Simulation summary

compound	space group	method	lanthanum electric field gradient (Vzz) [×10²¹ V/m²]	asymmetry parameter η of the La EFG tensor	unsigned quadrupole coupling constant (QCC) of La [MHz]	highest ν_NQR(La) [MHz]	silver electric field gradient (Vzz) [×10²¹ V/m²]	asymmetry parameter η of the Ag EFG tensor
La2Pd4AgSi3	P-4m2	DFT-r2SCAN	-4.90	0.55	24.4	5.07	8.78	0.00